At the r2SCAN, harmonic level, Y3W2SbO12 in P2 shows a ratio of the frequencies just above and just below the lowest phonon gap in r2SCAN (1 for a gapless spectrum) of 1.04, a ZPVE (r²SCAN) of 65.2 meV atom⁻¹ and an entropy of lattice vibrations at 298 K at the r2SCAN level of 365 J/(mol K). At the r2SCAN+rVV10, harmonic level, BiScS3 in R3m shows a ratio of the frequencies just above and just below the lowest phonon gap in r2SCAN (1 for a gapless spectrum) of 1.04, a ZPVE (r²SCAN) of 34.9 meV atom⁻¹ and an entropy of lattice vibrations at 298 K at the r2SCAN level of 160.5 J/(mol K).